Calculated properties

SbSe2 (space group R-3m) was studied in r2SCAN+rVV10, where its exfoliation energy equals 20.1 meV Å⁻², its exfoliation energy equals 86 meV/atom, its density of states D(E_F) of the free-standing layer equals 0.80 per eV per atom, its work function W of the 2D sheet equals 5.40 eV and its layer thickness z_max − z_min from atomic coordinates equals 3.31 Å. Ba4RhPd (space group C2/c) was studied in r2SCAN+rVV10, where its exfoliation energy equals 34.6 meV Å⁻², its exfoliation energy equals 164 meV/atom, its density of states D(E_F) of the free-standing layer equals 0.81 per eV per atom, its work function W of the 2D sheet equals 2.44 eV and its layer thickness z_max − z_min from atomic coordinates equals 6.74 Å. Within r2SCAN+U+rVV10, CrSb2F12 (space group P-1) is found to have an exfoliation energy of 17.8 meV Å⁻², an exfoliation energy of 29 meV/atom and an IE (monolayer) of 7.06 eV. Within r2SCAN+rVV10, Co3RhTe8 (space group C2/m) is found to have an exfoliation energy of 39.8 meV Å⁻², an exfoliation energy of 165 meV/atom, a work function W of the 2D sheet of 5.19 eV, a layer thickness z_max − z_min from atomic coordinates of 3.01 Å and a center-to-center distance between adjacent layers in the bulk of 5.52 Å. Ba8Rh3S (space group R-3m) was studied in r2SCAN+rVV10, where its exfoliation energy equals 33.4 meV Å⁻², its exfoliation energy equals 196 meV/atom, its exfoliation energy E_exf referenced to a more stable stacking sequence equals 33.8 meV Å⁻², its density of states D(E_F) of the free-standing layer equals 1.04 per eV per atom and its work function W of the 2D sheet equals 2.43 eV. Within r2SCAN+D4, TeSe3O (space group P1) is found to have an exfoliation energy of 27.3 meV Å⁻² and an E_exf (no vdW term) of 17.3 meV Å⁻². Within r2SCAN+rVV10, LaAgP2Se6 (space group P-31c) is found to have an exfoliation energy of 14.7 meV Å⁻², an exfoliation energy of 58 meV/atom, an exfoliation energy E_exf referenced to a more stable stacking sequence of 15.6 meV Å⁻² and an IE (monolayer) of 6.01 eV. Ni3GeTe2 (space group P6_3/mmc) was studied in r2SCAN+rVV10, where its exfoliation energy equals 30.0 meV Å⁻² and its E_exf (no vdW term) equals 9.88 meV Å⁻². LaRhI (space group P-3m1) was studied in r2SCAN+rVV10, where its exfoliation energy equals 14.06 meV Å⁻². ZnSbO2Br (space group P2_1/m) was studied in r2SCAN+rVV10, where its exfoliation energy equals 26.6 meV Å⁻², its exfoliation energy equals 75 meV/atom and its IE (monolayer) equals 6.93 eV. Within r2SCAN+rVV10, PbTiO3 (space group P21/m) is found to have an exfoliation energy of 26.9 meV Å⁻², an exfoliation energy of 59 meV/atom and an IE (monolayer) of 5.09 eV. Pb3MgBr8 (space group R-3m) was studied in r2SCAN+rVV10, where its exfoliation energy equals 10.3 meV Å⁻², its exfoliation energy equals 55 meV/atom and its exfoliation energy E_exf referenced to a more stable stacking sequence equals 10.9 meV Å⁻². Hg3(BO3)2 (space group R-3c) was studied in r2SCAN+rVV10, where its exfoliation energy equals 33.8 meV Å⁻², its exfoliation energy equals 215 meV/atom and its IE (monolayer) equals 6.75 eV. CaBi2Se4 (space group R-3m) was studied in r2SCAN+rVV10, where its exfoliation energy equals 17.9 meV Å⁻² and its E_exf (no vdW term) equals 3.72 meV Å⁻². Mg2Ga2Se3S2 (space group P-3m1) was studied in r2SCAN+rVV10, where its exfoliation energy equals 15.8 meV Å⁻², its exfoliation energy equals 22 meV/atom, its IE (monolayer) equals 5.14 eV, its monolayer EA equals 3.77 eV and its layer thickness z_max − z_min from atomic coordinates equals 12.37 Å. Within r2SCAN+rVV10, LiGa(NH2)4 (space group P2_1/c) is found to have an exfoliation energy of 16.8 meV Å⁻², an exfoliation energy of 23 meV/atom, an IE (monolayer) of 4.91 eV, a monolayer EA of 1.12 eV and a layer thickness z_max − z_min from atomic coordinates of 5.71 Å.